DFT results

[r2SCAN+rVV10] BaSr2SiO (space group P4/mmm, #123): Sr–O nearest-neighbor distance = 2.54 angstrom, Ba–O nearest-neighbor distance = 2.62 angstrom, Ba–Si nearest-neighbor distance = 3.59 angstrom
[r²SCAN] CaAu8Sn3 (space group R3m): smallest gold–gold separation d_min = 2.78 angstrom, Au–Sn nearest-neighbor distance = 3.13 angstrom, Ca–Au nearest-neighbor distance = 3.25 angstrom
[r2SCAN+rVV10] Cs2RbBi2 (space group C2/c, #15): smallest bismuth–bismuth separation d_min = 2.96 angstrom, Cs–Bi nearest-neighbor distance = 3.80 angstrom, Cs–Rb nearest-neighbor distance = 4.00 angstrom
[r²SCAN] Ca2Pd2Pt2P3 (space group I-4m2, #119): Pt–P nearest-neighbor distance = 2.31 angstrom, Pd–P nearest-neighbor distance = 2.48 angstrom, Ca–P nearest-neighbor distance = 3.09 angstrom
[r²SCAN] Ti6CSb2 (space group I4/mmm, #139): Ti–C nearest-neighbor distance = 2.13 angstrom, Ti–Sb nearest-neighbor distance = 2.90 angstrom
[r²SCAN] Mn4NiPd5 (space group C2/m, #12): Mn–Pd nearest-neighbor distance = 2.63 angstrom, Mn–Ni nearest-neighbor distance = 2.64 angstrom, Ni–Pd nearest-neighbor distance = 2.69 angstrom
[r2SCAN+rVV10] C10H8N2O2 (space group Pc): H–O nearest-neighbor distance = 1.04 angstrom, C–H nearest-neighbor distance = 1.07 angstrom, C–O nearest-neighbor distance = 1.23 angstrom, C–N nearest-neighbor distance = 1.31 angstrom, smallest carbon–carbon separation d_min = 1.36 angstrom
[r2SCAN+rVV10] Ti2CBi (space group Pmmn): Ti–C nearest-neighbor distance = 2.10 angstrom, Ti–Bi nearest-neighbor distance = 3.04 angstrom
[r2SCAN+rVV10] K2Au2UTe4 (space group C2/m, #12): Au–Te nearest-neighbor distance = 2.74 angstrom, U–Te nearest-neighbor distance = 3.05 angstrom, K–Te nearest-neighbor distance = 3.45 angstrom
[r²SCAN] GaF3 (space group R-3c): Ga–F nearest-neighbor distance = 1.89 angstrom
[r²SCAN] thorium hexaboride (space group Pm-3m, #221): smallest boron–boron separation d_min = 1.62 angstrom, Th–B nearest-neighbor distance = 3.02 angstrom
[r²SCAN] Ba5Ca2Nb3O15 (space group I4/m, #87): Nb–O nearest-neighbor distance = 1.90 angstrom, Ca–O nearest-neighbor distance = 2.27 angstrom, Ba–O nearest-neighbor distance = 2.78 angstrom
[r2SCAN+rVV10] Rb4As2Se5 (space group Cm): As–Se nearest-neighbor distance = 2.36 angstrom, Rb–Se nearest-neighbor distance = 3.39 angstrom
[r²SCAN] PtAu2Sn2Ge2 (space group C2/m, #12): Pt–Ge nearest-neighbor distance = 2.52 angstrom, Au–Ge nearest-neighbor distance = 2.60 angstrom, Pt–Sn nearest-neighbor distance = 2.70 angstrom
[r²SCAN] CsLaO2 (space group P63/mmc, #194): La–O nearest-neighbor distance = 2.47 angstrom, Cs–O nearest-neighbor distance = 3.14 angstrom
[r²SCAN] ZnAl2 (space group P-3m1, #164): Zn–Al nearest-neighbor distance = 2.77 angstrom
[r²SCAN] La2PdAu3Sn2 (space group P3m1, #156): Pd–Sn nearest-neighbor distance = 2.80 angstrom, Au–Sn nearest-neighbor distance = 2.90 angstrom, La–Au nearest-neighbor distance = 3.08 angstrom
[r²SCAN] NiCoTe6 (space group R-3, #148): Co–Te nearest-neighbor distance = 2.55 angstrom, Ni–Te nearest-neighbor distance = 2.60 angstrom
[r2SCAN+U] Sr2Ca6Mn7FeO24 (space group Amm2, #38): Mn–O nearest-neighbor distance = 1.86 angstrom, Fe–O nearest-neighbor distance = 1.87 angstrom, Ca–O nearest-neighbor distance = 2.62 angstrom, Sr–O nearest-neighbor distance = 2.69 angstrom
[r²SCAN] ZrMoB2 (space group Amm2, #38): smallest boron–boron separation d_min = 1.84 angstrom, Mo–B nearest-neighbor distance = 2.31 angstrom, Zr–B nearest-neighbor distance = 2.48 angstrom
[r2SCAN+U] cobalt(III) sulfate (space group R-3c, #167): S–O nearest-neighbor distance = 1.47 angstrom, Co–O nearest-neighbor distance = 1.97 angstrom
[r²SCAN] RhPd (space group R-3m): smallest rhodium–rhodium separation d_min = 2.63 angstrom, smallest palladium–palladium separation d_min = 2.73 angstrom
[r2SCAN+rVV10] lead cyanamide (space group Pnma, #62): C–N nearest-neighbor distance = 1.21 angstrom, Pb–N nearest-neighbor distance = 2.35 angstrom
[r²SCAN] La3CoIn (space group R-3c, #167): La–Co nearest-neighbor distance = 2.65 angstrom, La–In nearest-neighbor distance = 3.58 angstrom
[r2SCAN+rVV10] C9H17NO2 (space group P-1): H–O nearest-neighbor distance = 0.98 angstrom, H–N nearest-neighbor distance = 1.02 angstrom, C–H nearest-neighbor distance = 1.09 angstrom, C–O nearest-neighbor distance = 1.25 angstrom
[r2SCAN+U+rVV10] MnNpBr6 (space group R-3, #148): Mn–Br nearest-neighbor distance = 2.68 angstrom, Np–Br nearest-neighbor distance = 2.77 angstrom
[r²SCAN] GaAlTeO6 (space group P42nm, #102): Al–O nearest-neighbor distance = 1.89 angstrom, Te–O nearest-neighbor distance = 1.92 angstrom, Ga–O nearest-neighbor distance = 1.96 angstrom
[r2SCAN+U] KTl2UCl6 (space group C2/m, #12): U–Cl nearest-neighbor distance = 2.76 angstrom, K–Cl nearest-neighbor distance = 3.06 angstrom, Tl–Cl nearest-neighbor distance = 3.20 angstrom
[r2SCAN+U] RbMnW2O8 (space group C2/m): W–O nearest-neighbor distance = 1.74 angstrom, Mn–O nearest-neighbor distance = 1.91 angstrom, Rb–O nearest-neighbor distance = 2.99 angstrom
[r²SCAN] Ho6Cu16Al7 (space group Fm-3m, #225): Cu–Al nearest-neighbor distance = 2.50 angstrom, Ho–Cu nearest-neighbor distance = 2.91 angstrom
[r²SCAN] NiRuP (space group F-43m, #216): Ni–P nearest-neighbor distance = 2.31 angstrom, Ru–P nearest-neighbor distance = 2.31 angstrom
[r²SCAN] lanthanum aluminate (space group Imma, #74): Al–O nearest-neighbor distance = 1.90 angstrom, La–O nearest-neighbor distance = 2.50 angstrom